With r2SCAN+rVV10, we obtain for AgBO2 (I-42d) a unit cell volume (Z = 4) of 146.8 Å³. With DFT (r2SCAN), we obtain for InRh$_2$ (Pnma) a unit cell volume of 187.7 Å³ and a number of formula units Z of 4. With MACE-MPA-0 (machine-learned potential), we obtain for PdNi$_2$Nb$_3$Ti$_6$ (Cmmm) a unit cell volume of 383.1 Å³ and a number of formula units Z of 2. Calculations on Ni$_2$RhTa (I4/mmm) with rMS-RPBEl yield a unit cell volume (8 atoms) of 103.1 Å³. With DFT (r2SCAN), we obtain for PtHfGe (Pnma) a unit cell volume of 201.5 Å³ and a number of atoms in the cell of 12. Calculations on zinc-blende cadmium monoxide with DFT (r2SCAN) yield a unit cell volume (Z = 4) of 132.2 Å³ and a volume per atom of 16.52 Å³. With DFT (PBEsol), we obtain for Al$_2$Cu$_2$La (I4/mmm) a unit cell volume of 182.0 Å³, a number of formula units Z of 2 and a volume per atom of 18.20 Å³. Calculations on Li4LaTe3 (R-3m) with DFT (PBE) yield a unit cell volume (hexagonal axes) of 617.8 Å³ and a number of atoms in the cell of 24. Calculations on NbTlO$_4$ (I4$_1$md) with r2SCAN+rVV10 yield a unit cell volume of 310.1 Å³ and a number of formula units Z of 4. With rev-vdW-DF2, we obtain for ZrRb$_2$Br$_6$ (Fm$\bar{3}$m) a unit cell volume (36 atoms) of 1215 Å³ and a volume per atom of 33.74 Å³. Calculations on PdBa$_2$O$_4$ (Pbam) with DFT (r2SCAN) yield a unit cell volume (Z = 2) of 225.3 Å³. With DFT (r2SCAN), we obtain for AgTiNbO5 (P21/m) a unit cell volume of 221.3 Å³, a number of atoms in the cell of 16 and a volume per atom of 13.83 Å³.